We ran PBEsol on HfSnSi₂O₈ in I-4m2, No. 119 and found that its cell volume (Z = 2) is 257.3 Å³.